When Cu2Mg2(PO4)2(OH)2·5H2O (space group C2/c) is calculated with r²SCAN+U+rVV10, the H–O nearest-neighbor distance is 0.97 Å, the P–O nearest-neighbor distance is 1.52 Å, the Cu–O nearest-neighbor distance is 1.94 Å and the Mg–O nearest-neighbor distance is 2.04 Å.

We ran DFT (r2SCAN) on thortveitite-type In2Ge2O7 (space group C2/m) and found that its Ge–O nearest-neighbor distance is 1.73 Å and its In–O nearest-neighbor distance is 2.13 Å.

When HfCoZnAl (space group F-43m) is calculated with DFT (r2SCAN), the Co–Al nearest-neighbor distance is 2.67 Å and the Hf–Zn nearest-neighbor distance is 2.67 Å.

We ran DFT (r2SCAN) on Ca$_3$RhSr (space group No. 6) and found that its Ca–Rh nearest-neighbor distance is 2.86 Å and its Sr–Rh nearest-neighbor distance is 3.14 Å.

When C5H12ClN (space group P21/c) is calculated with r²SCAN+rVV10, the C–H nearest-neighbor distance is 1.08 Å, the C–N nearest-neighbor distance is 1.28 Å and the H–Cl nearest-neighbor distance is 2.46 Å.

When Ir$_3$PdSi$_4$Sr$_2$ (space group No. 115) is calculated with DFT (r2SCAN), the Ir–Si nearest-neighbor distance is 2.45 Å, the Pd–Si nearest-neighbor distance is 2.46 Å and the Sr–Ir nearest-neighbor distance is 3.23 Å.

When DyNbO$_4$ (space group No. 88) is calculated with DFT (r2SCAN), the Nb–O nearest-neighbor distance is 1.87 Å and the Dy–O nearest-neighbor distance is 2.33 Å.

We ran DFT (r2SCAN) on Sc4HfRh5 (space group P4/mmm) and found that its Sc–Rh nearest-neighbor distance is 2.76 Å and its Hf–Rh nearest-neighbor distance is 2.77 Å.

When C$_{18}$H$_{16}$BrNO$_2$ (space group No. 2) is calculated with r²SCAN+rVV10, the H–N nearest-neighbor distance is 1.05 Å, the C–H nearest-neighbor distance is 1.08 Å, the C–O nearest-neighbor distance is 1.25 Å, the first-neighbor distance r(C–C) is 1.37 Å and the C–Br nearest-neighbor distance is 1.91 Å.

When HgK$_2$Po (space group No. 225) is calculated with r²SCAN+rVV10, the K–Hg nearest-neighbor distance is 3.60 Å and the K–Po nearest-neighbor distance is 3.60 Å.

We ran r²SCAN+rVV10 on C$_8$H$_{10}$MnN$_{12}$ (space group No. 2) and found that its N–H nearest-neighbor distance is 1.01 Å, its C–H nearest-neighbor distance is 1.08 Å, its first-neighbor distance r(N–N) is 1.15 Å, its C–N nearest-neighbor distance is 1.32 Å and its Mn–N nearest-neighbor distance is 2.22 Å.

We ran DFT (r2SCAN) on C$_2$Ga$_2$Mn$_3$V (space group No. 156) and found that its Mn–C nearest-neighbor distance is 1.98 Å, its V–C nearest-neighbor distance is 2.00 Å and its Mn–Ga nearest-neighbor distance is 2.65 Å.

We ran r²SCAN+U+rVV10 on FrVI3 (space group P63/mmc) and found that its V–I nearest-neighbor distance is 2.86 Å and its Fr–I nearest-neighbor distance is 4.08 Å.

We ran DFT (r2SCAN) on CaCu$_2$F$_8$ (space group No. 97) and found that its Cu–F nearest-neighbor distance is 1.75 Å and its Ca–F nearest-neighbor distance is 2.35 Å.

When Cd$_4$F$_6$Se (space group No. 166) is calculated with DFT (r2SCAN), the Cd–F nearest-neighbor distance is 2.27 Å and the Cd–Se nearest-neighbor distance is 2.78 Å.

When FeSi$_{64}$ (space group No. 215) is calculated with DFT (r2SCAN), the first-neighbor distance r(Si–Si) is 2.35 Å and the Fe–Si nearest-neighbor distance is 2.39 Å.

When Cs6V3Br14 (space group P3) is calculated with r²SCAN+U+rVV10, the V–Br nearest-neighbor distance is 2.38 Å and the Cs–Br nearest-neighbor distance is 3.42 Å.

When Bi$_{14}$MoO$_{24}$ (space group No. 1) is calculated with DFT (r2SCAN), the Mo–O nearest-neighbor distance is 1.77 Å and the Bi–O nearest-neighbor distance is 2.08 Å.

When AgNpSb$_2$ (space group No. 129) is calculated with DFT (r2SCAN), the Ag–Sb nearest-neighbor distance is 2.89 Å, the first-neighbor distance r(Sb–Sb) is 3.07 Å and the Np–Sb nearest-neighbor distance is 3.22 Å.

We ran DFT (r2SCAN) on tetragonal Bi$_4$O$_{12}$Ti$_3$ and found that its Ti–O nearest-neighbor distance is 1.78 Å and its Bi–O nearest-neighbor distance is 2.29 Å.

When Ni$_2$ScSn (space group No. 194) is calculated with DFT (r2SCAN), the Ni–Sn nearest-neighbor distance is 2.55 Å and the Sc–Ni nearest-neighbor distance is 2.75 Å.

When Zr2Rh5AlB2 (space group P4/mbm) is calculated with DFT (r2SCAN), the Rh–B nearest-neighbor distance is 2.22 Å, the Zr–B nearest-neighbor distance is 2.62 Å and the Rh–Al nearest-neighbor distance is 2.63 Å.

We ran DFT (r2SCAN) on Ag$_6$AsS$_6$Sb (space group No. 146) and found that its As–S nearest-neighbor distance is 2.29 Å, its Ag–S nearest-neighbor distance is 2.44 Å and its Sb–S nearest-neighbor distance is 2.47 Å.

We ran DFT (r2SCAN) on NaNp$_2$PdS$_4$ (space group No. 63) and found that its Pd–S nearest-neighbor distance is 2.44 Å, its Np–S nearest-neighbor distance is 2.72 Å and its Na–S nearest-neighbor distance is 2.96 Å.

We ran DFT (r2SCAN) on BaBi$_2$Pd$_3$ (space group No. 12) and found that its Pd–Bi nearest-neighbor distance is 2.78 Å, its Ba–Bi nearest-neighbor distance is 3.50 Å and its Ba–Pd nearest-neighbor distance is 3.55 Å.

When Mn$_3$Pt$_{12}$Zn (space group No. 123) is calculated with DFT (r2SCAN), the first-neighbor distance r(Pt–Pt) is 2.75 Å, the Pt–Zn nearest-neighbor distance is 2.75 Å and the Mn–Pt nearest-neighbor distance is 2.76 Å.

We ran DFT (r2SCAN) on Dy (space group Im-3m) and found that its first-neighbor distance r(Dy–Dy) is 3.46 Å.

We ran DFT (r2SCAN) on AlCu$_6$Zn$_8$ (space group No. 148) and found that its Cu–Zn nearest-neighbor distance is 2.44 Å and its Cu–Al nearest-neighbor distance is 2.45 Å.

When La2SnGe (space group P21/m) is calculated with DFT (r2SCAN), the Sn–Ge nearest-neighbor distance is 2.89 Å and the La–Ge nearest-neighbor distance is 3.20 Å.

We ran r²SCAN+rVV10 on Br$_4$GaKRb$_2$ (space group No. 10) and found that its Ga–Br nearest-neighbor distance is 3.19 Å, its K–Br nearest-neighbor distance is 3.25 Å and its Rb–Br nearest-neighbor distance is 3.37 Å.

When GaRhTa (space group No. 187) is calculated with DFT (r2SCAN), the Rh–Ga nearest-neighbor distance is 2.49 Å and the first-neighbor distance r(Ta–Ta) is 2.82 Å.

We ran DFT (r2SCAN) on Ca2FeRhSn4 (space group Amm2) and found that its Fe–Sn nearest-neighbor distance is 2.73 Å, its Rh–Sn nearest-neighbor distance is 2.73 Å, its Ca–Rh nearest-neighbor distance is 3.08 Å and its Ca–Fe nearest-neighbor distance is 3.10 Å.